DFT results

[DFT (r2SCAN)] HfY2N3 [Immm]: electron–phonon coupling constant λ = 0.40, proportion of the total e-ph coupling strength λ carried by the three lowest-lying branches = 21 %, T_c = 0.57 K, anisotropic T_c = 0.64 K, superconducting transition temperature from the McMillan formula = 0.71 K, Allen–Dynes T_c = 0.72 K
[DFT (r2SCAN)] Al2PdSc [Cmcm]: E_f = -0.81 eV per atom
[DFT-PBEsol] Fe3Ni5 [Cmmm]: electronic DOS in a window of about ±0.2 eV centered on the Fermi energy = 0.768 states/eV per atom, spin polarisation near the Fermi level = -56.88 %, largest atomic spin magnetic moment = 2.697 μ_B
[r2SCAN+rVV10] MgCaTe2 [Pmmn]: formation energy relative to the convex hull = 38 meV/atom, atomisation energy per atom = 3.70 eV per atom, calculated density = 4.57 g/cm³, energy of formation including the spin-orbit interaction = -1.430 eV per atom